Computed values

Crystal  Space group  Case  Theory  Result
CaLaAsTe  No. 160  -  r²SCAN and r²SCAN+rVV10  maximum polar LO phonon wavenumber 234 cm-1
Ga3NAs2  No. 156  +2.4% biaxial strain in the (10-10) plane  PBEsol  lowest Γ-point phonon frequency excluding acoustic modes (imaginary reported as negative) 55.78 cm-1
Ti4Ga2CO  No. 164  -  r2SCAN  spectral width of the indefinite-permittivity range 0.00 eV; mean imaginary part of the interband dielectric function from 800 to 2500 nm 39
Ba2ScMoO6  P42/mnm  -  r²SCAN+U  effective density of states in the valence band at 300 K 1.8e+20 cm⁻³; energy separation to the next valence band of the same spin 0.00 eV; absolute VBM↑–VBM↓ separation 1.54 eV